Computed values

We ran DFT (r2SCAN) on Mg3PtAg2 in P-3m1 (remark: the crystal is unstable) and found that its energy of decomposition with loss of solid magnesium is 0.33 eV per Mg atom.

When BaSb2O6 in P4/mmm (-2% (001) biaxial strain) is calculated with hybrid DFT (HSE06), the total energy per atom referenced to zero strain is 13.39 meV per atom and the average in-plane normal stress (+ tensile, − compressive) is -8.003 GPa.

We ran DFT (r2SCAN) on Cu2O3 in Cmmm and found that its Cu RMS displacement per axis at 298 K is 0.072 Å and its O RMS displacement per axis at 298 K is 0.084 Å.

We ran DFT (r2SCAN) on a (001)-oriented surface of Bi4Ta2O11 in P-1 and found that its E_surf is 0.53 J/m².

We ran DFT (r2SCAN) on La4IrPtAu2 in P2/m and found that its La 5d projected DOS at the Fermi level (states/eV per La atom) is 0.58, its La 4f projected DOS at the Fermi level (states/eV per La atom) is 0.078, its Ir 5d projected DOS at the Fermi level (states/eV per Ir atom) is 0.085, its Pt 5d projected DOS at the Fermi level (states/eV per Pt atom) is 0.056 and its Au 5d projected DOS at the Fermi level (states/eV per Au atom) is 0.028.

When R-3c GaF3 (01-12) with an I4/mcm W5Si3 (101) overlayer is calculated with r2SCAN+rVV10 with HSE06 band edges (remark: this method failed a lab check: a barrier's change between two metals on one substrate), the electron Schottky barrier is 1.76 eV and the hole Schottky barrier is 6.00 eV.

We ran DFT (r2SCAN) on SrCd2F6 in P-31m and found that its first-neighbor distance r(Cd–F) is 2.23 Å and its first-neighbor distance r(Sr–F) is 2.44 Å.

We ran DFT (r2SCAN) on BaCaRuAlO6 in F-43m (remark: not the ground state) and found that its formation enthalpy is -2.52 eV atom⁻¹.

We ran HSE06+SOC on the AlAs1−xPx (x = 0.3125)/InxAl1−xP (x = 0.625) heterojunction, coherently strained to (001)-oriented GaP0.8125Sb0.1875 and found that its CBO (second layer relative to the first layer) is 0.171 eV, its VBO (first layer relative to the second layer) is -0.077 eV, its calculated Eg(first layer) is 1.947 eV and its calculated Eg(second layer) is 2.041 eV.

We ran hybrid DFT (HSE06) on PdCo2InSb in P3m1 and found that its calculated bandgap is 0.00 eV.

We ran hybrid DFT (HSE06) on Cs2KCu3P2 in R-3m and found that its calculated bandgap is 2.11 eV.

We ran DFT (r2SCAN) on the (11-20) surface of Fe2Co3Ni2 in R3m (3.7 Å film) and found that its magnetization M is 1.92 Bohr magnetons per atom.

We ran DFT (r2SCAN) on GaTaO4 in I4_1md and found that its largest squared electromechanical coupling factor for thickness-shear vibration is 0.4 %, its largest effective e31 of a substrate-clamped film is 0.22 C m⁻² and its maximum harvesting FOM (e31,f)²/(ε_0ε_r) is 0.15 GPa.

We ran r2SCAN with HSE06 band edges on K substituting for Cs in CsMgH3 in R-3m (3a site at x = 0, y = 0, z = 0, in equilibrium with the competing phases the host would decompose into) (remark: further charges may be stable) and found that its ΔEf(q = 0) with the Fermi energy at the VBM is 0.27 eV.

When a (001)-oriented surface of TiVSi4 in C2/m (d_slab = 14.2 Å) is calculated with DFT (r2SCAN), the density of states within about 0.2 eV of the Fermi energy is 0.395 states/eV per atom.

We ran DFT (r2SCAN) on Ti2ZnC MAX phase and found that its ΔSC is 0.065 meV, its relative variation of the superconducting energy gap Δ is 180 %, its London penetration length is 56 nm, its coherence length in the superconducting state is 990 nm, its electronic specific heat coefficient γ including electron-phonon enhancement is 6.7 mJ/(K² mol of formula units) and its sum of the spin-up and spin-down DOS at the Fermi energy is 0.49 per eV per atom.

We ran r2SCAN shifted to the HSE06 gap on K2BaBe2F8 in R-3m and found that its zero-frequency electronic refractive index is 1.43, its optical permittivity ε_opt is 2.06, its index of refraction at 589 nm is 1.44, its long-wavelength birefringence is 0.006, its birefringence Δn at 589 nm is 0.006 and its νd is 120.

We ran r2SCAN+rVV10 on Zn5S2SeTe2 in Cm (remark: doubtful) and found that its harmonic average of the effective mass of holes over crystal directions is 0.301 m₀.

When Sc6P2SeS3 in C2/m is calculated with DFT (r2SCAN), the reflectance at 450 nm is 24 %, the reflectance at 550 nm is 15 %, the reflectance at 633 nm is 18 % and the reflectance at 650 nm is 23 %.

When C16H10ClCuN5O in P-1 is calculated with hybrid DFT (HSE06), the largest unsigned sphere-projected magnetic moment among copper sites is 0.68 Bohr magnetons.

When Im-3m Li(110) on Pm-3m PaIr3(100) is calculated with r2SCAN+rVV10, the ideal work of separation is 3.62 J/m², the shortest interatomic distance across the interface is 2.56 Å and the work function difference (film minus the substrate) is -1.81 eV.

When Zr2Pd2Sn in P4/mbm is calculated with DFT (r2SCAN), the atomic volume is 19.3 Å^3/atom.

When ScCu2Zn9 in I4_1/amd is calculated with DFT (r2SCAN), the density of states at the Fermi level is 0.24 per eV per atom.

We ran DFT (r2SCAN) on InVO4 in Pnc2 and found that its O 2p orbital occupancy per atom is 4.8 and its O 2p-band center vs. VBM (occupied states) is -2.32 eV.

We ran r2SCAN+rVV10 on Ba2InSbSe5 in Cmc21 and found that its Ba 5p orbital occupancy per atom is 6.0, its Ba 5p-band center vs. VBM (occupied states) is -12.71 eV, its In 5s orbital occupancy per atom is 1.0, its In 5s-band center vs. VBM (occupied states) is -6.19 eV, its In 5p orbital occupancy per atom is 1.6 and its Sb 5s orbital occupancy per atom is 1.9.

When the (1-10) surface of CoC8O4F4·4H2O in P-1 (ending in H over OH, half a plane of O, H and F, from the bulk band edges) is calculated with hybrid DFT (HSE06), the surface electron affinity χ is 2.89 eV.

We ran r2SCAN+SOC on free carriers (electrons) in TlBa2SbO6 in Fm-3m (remark: The undoped crystal's own electrons and holes change the coefficient by 10 μV/K or more up to 10¹⁹ per cm³ at 600 K and up to 10¹⁹ at 900 K, and the second set's often at heavier doping and lower temperature too. Those values hang on the gap, and on giving electrons and holes the same relaxation time. r2SCAN usually makes a gap too narrow. HSE06 gives these bands a gap of 1.10 eV) and found that its peak τ-scaled power factor σS²/τ at 900 K under the constraint abs(S) ≥ 100 μV K⁻¹ is 6.0 ×10¹⁰ W/(m K² s).

When hole-type charge carriers in SrSe2O5 in P-1 is calculated with HSE06+SOC (remark: The holes are so heavy that they may hop rather than move in bands, which the calculation assumes), the Seebeck coefficient (1e+18 cm⁻³ doping, 900 K) is 777 uV/K, the Seebeck coefficient (1e+19 cm⁻³ doping, 900 K) is 579 uV/K, the Seebeck coefficient (1e+20 cm⁻³ doping, 900 K) is 381 uV/K and the Seebeck coefficient (1e+21 cm⁻³ doping, 900 K) is 185 uV/K.

We ran hybrid DFT (HSE06) on CaSc2SiO6 in Cc (on the lattice of CaAl2SiO6) and found that its calculated Eg (direct) is 6.500 eV.

We ran r2SCAN+rVV10 on Sr2HfNbO6 in P21/c and found that its shear modulus is 71 GPa and its Young's modulus of elasticity is 187 GPa.

We ran DFT (LDA) on WTaCo3Ir in R3m and found that its density of states within about 0.2 eV of the Fermi energy is 1.263 states/eV per atom.

When Mg2Sn5 in Pmmn is calculated with DFT (r2SCAN), the N(EF) with SOC is 0.42 per eV per atom.